Computed values

Calculations on oxygen hopping between interstitial positions in hexagonal boron nitride (q=-2) with CCSD(T) embedded in RPA+ (remark: this method missed its lab check) yield a migration energy barrier E_m within the (0 0 1) plane of 0.37 eV.
Calculations on oxygen vacancy diffusion in PbZrO3 (lead zirconate) (Amm2, No. 38) (ion charge: -2, path: the easiest) with HSE06 on a learned potential's paths yield a migration barrier of 0.49 eV.
Calculations on phosphorus hopping between interstitial positions in ordered zincblende Si0.5Ge0.5 (q=-1) with HSE06 yield a migration barrier in all three dimensions of 0.71 eV.
Calculations on hafnium hopping between interstitial positions in corundum alumina (q=+4) with RPA+ on HSE06's orbitals (remark: 1 of the search's elastic bands or relaxations gave no result, which could hide a lower path; r2SCAN's value in the smaller cell, where this and the later corrections are taken, differs from the larger cell's by 0.27 eV; this method missed its lab check) yield a migration barrier in all three dimensions of 4.44 eV.
With r²SCAN, we obtain for manganese hopping between interstitial positions in polar orthorhombic hafnium oxide (q=+3, unpaired electrons: 4) (remark: r2SCAN's barrier changed by +0.44 eV from the smaller supercell to the larger, so it may not be converged in the cell's size) an energy barrier for migration along [0 0 1] of 2.31 eV, an activation barrier for migration along the (0 1 0) plane (upper bound) of 2.60 eV and an activation barrier for 3D migration (upper bound) of 3.08 eV.
Calculations on Al migration by the interstitial mechanism in InP (F-43m) (zinc-blende, charge +1) with r²SCAN yield an energy barrier for three-dimensional migration of 0.88 eV.
With HSE06, we obtain for nickel hopping between interstitial positions in rhombohedral yttrium oxyfluoride (q=+2, unpaired electrons: 2) (remark: In r2SCAN the search met a form with two or more host atoms on other elements' sites, 2.5 eV under the path's top) a 2D migration barrier in the (0 0 1) plane of 2.76 eV.
With r²SCAN, we obtain for platinum hopping between interstitial positions in 4H-silicon carbide (q=+2) (remark: this method missed its lab check) a migration energy barrier E_m within the (0 0 1) plane of 1.91 eV.
Calculations on N migration by the vacancy mechanism in Nb5N6 (P63/mcm) (path: the easiest) with r2SCAN on a learned potential's paths yield a migration barrier of 3.44 eV.
Calculations on chromium hopping between interstitial positions in α-quartz silica (q=0, unpaired electrons: 4) with r²SCAN yield an energy barrier for migration along [0 0 1] of 0.98 eV and an activation barrier for 3D migration (upper bound) of 1.04 eV.
With HSE06, we obtain for Zr migration by the interstitial mechanism in Ge (Fd-3m) (diamond-cubic, charge +2, unpaired electrons: 2) an energy barrier for three-dimensional migration of 1.67 eV.
With r²SCAN, we obtain for diffusion of nickel-site indium via nickel vacancies in fcc nickel an energy barrier for three-dimensional migration of 1.38 eV, a maximum E_saddle among steps that move the dopant of 0.60 eV, an activation energy for diffusion of 2.51 eV, a vacancy formation energy of 1.52 eV and a solute–vacancy pair binding energy (negative = repulsive) of 0.39 eV. Experiment gives Ni (Fm-3m) an activation energy of diffusion of 2.59 eV (for In, impurity diffusion in the lattice).
With r²SCAN, we obtain for chlorine hopping between interstitial positions in diamond-cubic carbon (q=+1) (remark: not checked against measurements) a migration barrier in all three dimensions of 0.71 eV.
Calculations on Ba migration by the vacancy mechanism in Ba2Al6O11 (Pnnm) (charge: 2, path: the easiest) with r2SCAN on a learned potential's paths yield a migration barrier of 2.36 eV.